Calculated properties

Within r2SCAN, tetragonal strontium acetylide (I4/mmm, no. 139) is found to have a volume of the unit cell of 114.5 Å³ and a number of formula units Z of 2.